Simulation summary

Formula & Symmetry & System & Method & Result \\
\hline
cubic Mn2VGa & Fm-3m & double counting: fixed, bands: pbesol, kelvin: 600 & PBEsol+DMFT at 600 K with a fixed double counting & minimum of the magnetic-ion character at the VBM and at the CBM (DMFT, 0 if gapless or if the gap is set by a wide band) 0.00 % \\
hexagonal CoPd3 & P-6m2 & double counting: fixed, bands: pbesol, kelvin: 600 & PBEsol+DMFT at 600 K with a fixed double counting & minimum of the magnetic-ion character at the VBM and at the CBM (DMFT, 0 if gapless or if the gap is set by a wide band) 0.00 %; average long-lived magnetic moment of the Co atoms from DMFT 1.87 Bohr magnetons \\